{"formula": "SbAsP2", "sg": "Cm", "case": "at 300 K", "xc": "r2SCAN+rVV10", "cubic anharmonic force as a percentage of the harmonic force at classical thermal displacements": 16, "percentage of the inverse lifetime of heat-carrying phonons due to four-phonon collisions": 9, "wave-like tunneling share of κ_L in percent": 0.00}
{"formula": "Ca3Rh(CN)3", "sg": "P63/m", "case": "at 300 K", "xc": "DFT (r2SCAN)", "cubic anharmonic force as a percentage of the harmonic force at classical thermal displacements": 18}